Calculated properties

Formula, Space group, Functional, Remark, Result
Er2RhAs2, P6_3/mmc, r2SCAN+rVV10, 4f moments left out, magnetic moment per formula unit 0.00 μB
Hf4N, Pm-3m, r2SCAN meta-GGA, -, magnetic moment 0.00 μB per formula unit
MgZn3Se4, I-42m, r2SCANh, -, total spin moment 0.00 μB per formula unit
cubic Mo4GaSe8, -, PBE+rVV10L, another spin order may be lower, magnetic moment per formula unit 1.10 μB
SrPdGe3, I4mm, r2SCAN+rVV10, -, total magnetic moment per formula unit 0.00 μB
B2 TiOs, -, r2SCAN meta-GGA, -, magnetic moment 0.00 μB/formula unit
Na3YPu2Te6, C2/m, r2SCAN+rVV10, -, net magnetic moment per f.u. 0.00 Bohr magnetons
RbMgI3, P6_3/mmc, r2SCAN+rVV10, -, magnetic moment 0.00 μB/formula unit
La4Mn3Sb8, P-4m2, DFT (PBE), another spin order may be lower, magnetic moment 4.27 μB per formula unit
zircon-type CeSiO4, -, r2SCAN meta-GGA, -, magnetic moment 0.00 μB per formula unit
Ta4NiSi, P4/mcc, r2SCAN meta-GGA, -, magnetic moment 0.00 μB per formula unit
MnFeCo, Fmm2, DFT (PBEsol), doubtful; another spin order may be lower, total magnetic moment 5.14 μB per formula unit
Heusler Ni2ZrAl, -, OFR2, -, net moment 0.00 μB/formula unit
TlGaO3, P6_3/mmc, HSE06 hybrid DFT, -, total magnetic moment per formula unit 0.00 μB
V2Al5Fe, P-4m2, PBEsol+SOC, not the ground state, magnetic moment per formula unit 2.77 μB
FeCoPt4, P2_1/m, r2SCAN meta-GGA, another spin order may be lower, total magnetic moment 6.53 μB/formula unit